First-principles data

According to r²SCAN+rVV10, RbNbS<sub>3</sub> (space group Cmc2<sub>1</sub>, No. 36) has a volume of the unit cell of 515.6 Å³ and a number of atoms in the cell of 20.
At the HSE06 hybrid DFT level, MgZnGa<sub>2</sub>AlAs<sub>3</sub>S<sub>2</sub> (space group R3m, No. 160) shows a volume of the unit cell (hexagonal axes) of 673.2 Å³ and a number of formula units Z of 3.